Calculated properties

crystal	space group	functional	wire-grid extinction ratio at 248 nm [dB]	wire-grid transmittance at 248 nm [%]
LiZnTiVN4	Pc	Meep, on r²SCAN with the gap of HSE06	38.5	43